Calculated properties

Task: estimate the HSE06 with spin–orbit coupling result for AsSe2 (C2, #5).
Answer: σ/τ in the direction of maximum conductivity at zero doping and T = 900 K 0.00041 ×10¹⁸ per Ω m s, electrical conductivity divided by relaxation time (undoped, second-best conducting axis, 900 K) 0.00035 ×10¹⁸ per Ω m s and lowest principal conductivity over scattering time at 900 K without doping 0.00012 ×10¹⁸ per Ω m s

Task: estimate the HSE06 with spin–orbit coupling result for ScSbS3 (P21/m, #11).
Answer: σ/τ in the direction of maximum conductivity at zero doping and T = 600 K 2e-05 ×10¹⁸ per Ω m s, σ/τ in the direction of maximum conductivity at zero doping and T = 900 K 0.0026 ×10¹⁸ per Ω m s, electrical conductivity divided by relaxation time (undoped, second-best conducting axis, 600 K) 1.8e-05 ×10¹⁸ per Ω m s, electrical conductivity divided by relaxation time (undoped, second-best conducting axis, 900 K) 0.0022 ×10¹⁸ per Ω m s, lowest principal conductivity over scattering time at 600 K without doping 6.4e-06 ×10¹⁸ per Ω m s and lowest principal conductivity over scattering time at 900 K without doping 0.00065 ×10¹⁸ per Ω m s

Q: What does HSE06 with spin–orbit coupling give for lutetium silver silicide (LuAgSi) (P-62m, #189)?
A: The intrinsic electrical conductivity divided by the relaxation time at 300 K is 45 ×10¹⁸ per Ω m s, the intrinsic electrical conductivity divided by the relaxation time at 600 K is 48 ×10¹⁸ per Ω m s and the intrinsic electrical conductivity divided by the relaxation time at 900 K is 52 ×10¹⁸ per Ω m s.

Task: estimate the r2SCAN with spin–orbit coupling result for ZrGeTe3Se (Cmc21, #36) (remark: The undoped crystal's own electrons and holes change the coefficient by 10 μV/K or more up to 10¹⁸ per cm³ at 600 K and up to 10¹⁹ at 900 K, and the second set's often at heavier doping and lower temperature too. Those values hang on the gap, and on giving electrons and holes the same relaxation time. r2SCAN usually makes a gap too narrow. HSE06 gives these bands a gap of 0.84 eV).
Answer: intrinsic electrical conductivity divided by the relaxation time at 300 K 3e-05 ×10¹⁸ per Ω m s, intrinsic electrical conductivity divided by the relaxation time at 600 K 0.019 ×10¹⁸ per Ω m s and intrinsic electrical conductivity divided by the relaxation time at 900 K 0.21 ×10¹⁸ per Ω m s